First-principles data

We ran r2SCAN on NbSi₂C₃ (space group P3m1, #156) and found that its unit cell volume is 69.91 Å³ and its number of formula units Z is 1.